| compound | space group | theory | result |
|---|---|---|---|
| BaGaB4O8(OH)·H2O | P-1 | r²SCAN | conduction-band density-of-states effective mass 0.55 m_e; electron effective density of states (Nc) at 300 K 1e+19 cm⁻³; energy difference between the first and second conduction bands 1.48 eV; mh 8.4 m_e; hole DOS effective mass 8.9 m_e; effective density of states in the valence band at 300 K 6.7e+20 cm⁻³ |
| RbNaCe2S4 | Imma | r2SCAN+rVV10 | conduction-band density-of-states effective mass 0.65 m_e; electron effective density of states (Nc) at 300 K 1.3e+19 cm⁻³; gap to the next-higher conduction band in the same spin channel 0.01 eV; E_CBM(opposite spin) − E_CBM 0.19 eV; hole DOS effective mass 16 m_e; effective density of states in the valence band at 300 K 1.5e+21 cm⁻³ |
| CsTl2AsCl6 | R-3 | r2SCAN+rVV10 | conduction-band density-of-states effective mass 6.3 m_e; electron effective density of states (Nc) at 300 K 3.9e+20 cm⁻³; energy difference between the first and second conduction bands 0.00 eV; mh 3.4 m_e; hole DOS effective mass 3.1 m_e; effective density of states in the valence band at 300 K 1.4e+20 cm⁻³ |
| BaCdSiSe4 | Ama2 | r2SCAN+rVV10 | conduction-band density-of-states effective mass 0.51 m_e; electron effective density of states (Nc) at 300 K 9.1e+18 cm⁻³; energy difference between the first and second conduction bands 0.74 eV; mh 0.85 m_e; hole DOS effective mass 1.1 m_e; effective density of states in the valence band at 300 K 2.7e+19 cm⁻³ |